{"formula": "tetragonal Ba2RhCuN (barium rhodium copper nitride)", "sg": "#123", "xc": "r2SCAN+rVV10", "Ba 5p orbital occupancy per atom": 6.0, "centre of gravity of the occupied Ba 5p states with respect to the Fermi energy [eV]": -13.61, "Rh 4d orbital occupancy per atom": 8.1, "centre of gravity of the occupied Rh 4d states with respect to the Fermi energy [eV]": -2.63, "Cu 3d orbital occupancy per atom": 9.9, "centre of gravity of the occupied Cu 3d states with respect to the Fermi energy [eV]": -2.58}
{"formula": "orthorhombic Au-Zn-In compound AuZnIn2", "sg": "#38", "xc": "DFT (r2SCAN)", "In 5p orbital occupancy per atom": 2.2, "centre of gravity of the occupied In 5p states with respect to the Fermi energy [eV]": -3.67}
{"formula": "tetragonal Ag-Zr-In compound Ag2ZrIn", "sg": "#99", "xc": "DFT (r2SCAN)", "Ag 4d orbital occupancy per atom": 9.8, "centre of gravity of the occupied Ag 4d states with respect to the Fermi energy [eV]": -5.02, "Zr 4d orbital occupancy per atom": 3.1, "centre of gravity of the occupied Zr 4d states with respect to the Fermi energy [eV]": -1.58, "In 5s orbital occupancy per atom": 1.1, "centre of gravity of the occupied In 5s states with respect to the Fermi energy [eV]": -6.17}
{"formula": "orthorhombic YbAl3CmO7", "sg": "#35", "xc": "DFT (r2SCAN)", "Yb 5d orbital occupancy per atom": 0.8, "centre of gravity of the occupied Yb 5d states with respect to the Fermi energy [eV]": -6.94, "centre of gravity of the occupied Yb 4f states with respect to the Fermi energy [eV]": -0.20, "Al 3p orbital occupancy per atom": 0.7, "centre of gravity of the occupied Al 3p states with respect to the Fermi energy [eV]": -7.87}
{"formula": "tetragonal Eu-Pd-In compound EuPd2In7", "sg": "#139", "xc": "DFT (r2SCAN)", "Eu 5d orbital occupancy per atom": 2.2, "centre of gravity of the occupied Eu 5d states with respect to the Fermi energy [eV]": -2.65, "Eu 4f orbital occupancy per atom": 6.8, "centre of gravity of the occupied Eu 4f states with respect to the Fermi energy [eV]": -0.47, "Pd 4d orbital occupancy per atom": 9.3, "centre of gravity of the occupied Pd 4d states with respect to the Fermi energy [eV]": -3.39}
{"formula": "monoclinic Y-Sc-Zr compound YSc2Zr", "sg": "#12", "xc": "DFT (r2SCAN)", "Y 4d orbital occupancy per atom": 2.2, "centre of gravity of the occupied Y 4d states with respect to the Fermi energy [eV]": -1.04, "Sc 3d orbital occupancy per atom": 1.7, "centre of gravity of the occupied Sc 3d states with respect to the Fermi energy [eV]": -0.94, "Zr 4d orbital occupancy per atom": 3.3, "centre of gravity of the occupied Zr 4d states with respect to the Fermi energy [eV]": -1.17}
{"formula": "monoclinic In2SnI8 (indium tin iodide)", "sg": "#12", "xc": "r2SCAN+rVV10", "In 5s orbital occupancy per atom": 1.1, "occupied In 5s band center relative to the valence band maximum [eV]": -6.23, "In 5p orbital occupancy per atom": 1.6, "Sn 5s orbital occupancy per atom": 2.0, "occupied Sn 5s band center relative to the valence band maximum [eV]": -5.32, "Sn 5p orbital occupancy per atom": 1.7}
{"formula": "orthorhombic Ba-Pt-Ag compound Ba4Pt3Ag", "sg": "#25", "xc": "DFT (r2SCAN)", "Ba 5p orbital occupancy per atom": 6.0, "centre of gravity of the occupied Ba 5p states with respect to the Fermi energy [eV]": -13.94, "Pt 5d orbital occupancy per atom": 9.5, "centre of gravity of the occupied Pt 5d states with respect to the Fermi energy [eV]": -2.56, "Ag 4d orbital occupancy per atom": 9.9, "centre of gravity of the occupied Ag 4d states with respect to the Fermi energy [eV]": -5.23}
{"formula": "trigonal Mg-Hf-Rh compound Mg2HfRh3", "sg": "#164", "xc": "DFT (r2SCAN)", "Hf 5d orbital occupancy per atom": 2.9, "centre of gravity of the occupied Hf 5d states with respect to the Fermi energy [eV]": -3.04, "Rh 4d orbital occupancy per atom": 8.6, "centre of gravity of the occupied Rh 4d states with respect to the Fermi energy [eV]": -2.45}
{"formula": "monoclinic GaAlCrF6 (gallium aluminum chromium fluoride)", "sg": "#5", "xc": "r2SCAN+U", "Cr 3d orbital occupancy per atom": 4.3, "occupied Cr 3d band center relative to the valence band maximum [eV]": -1.53, "F 2p orbital occupancy per atom": 5.7, "occupied F 2p band center relative to the valence band maximum [eV]": -6.04}
{"formula": "Fe3ZnSb8", "sg": "P2/m", "xc": "DFT (r2SCAN)", "Fe 3d orbital occupancy per atom": 6.9, "centre of gravity of the occupied Fe 3d states with respect to the Fermi energy [eV]": -2.18, "Zn 3d orbital occupancy per atom": 10, "centre of gravity of the occupied Zn 3d states with respect to the Fermi energy [eV]": -7.67, "Sb 5s orbital occupancy per atom": 1.8, "centre of gravity of the occupied Sb 5s states with respect to the Fermi energy [eV]": -9.44}
{"formula": "monoclinic Tl2PdF8 (thallium palladium fluoride)", "sg": "#12", "xc": "DFT (r2SCAN)", "F 2p orbital occupancy per atom": 5.6, "occupied F 2p band center relative to the valence band maximum [eV]": -3.72}